Computed values

At the r2SCAN+U level, Rb5Co2F12 (P-1) (remark: the magnetic order is undecided) shows a net magnetic moment of 5.00 μB/formula unit.

According to r2SCAN, CdCo3O4 (P-4m2) (remark: not the ground state) has a magnetic moment of 9.01 μB/formula unit.

According to r2SCAN, Cu4ZrO4 (R-3m) has a total spin moment per formula unit of 0.00 μB.

At the r2SCAN+rVV10 level, Si2Se3 (Pnma) shows a magnetic moment of 0.00 μB per formula unit.

According to r2SCAN, BSO4F (P3) has a total spin moment per formula unit of 0.00 μB.

At the r2SCAN level, Cu2MgSnS4 (I-4) shows a total spin moment per formula unit of 0.00 μB.

According to r2SCAN, KIOF4 (P4/n) has a net moment per formula unit of 0.00 μB.

According to r2SCAN, ZnGaZrN3 (R3m) has a total spin moment of 0.00 μB per formula unit.

According to r2SCAN, NaTlRe2O8 (I-4) has a net magnetisation of 0.00 μB per formula unit.

According to r2SCAN, SrLa2O4 (Fd-3m) has a total spin moment of 0.00 μB/formula unit.

At the r2SCAN level, Zr2Be2I (P-6m2) shows a magnetic moment of 0.00 μB per formula unit.

According to r2SCAN, Fe2Mn5CoAl4 (I4mm) (remark: another spin order may be lower) has a net moment of 22.66 μB/formula unit.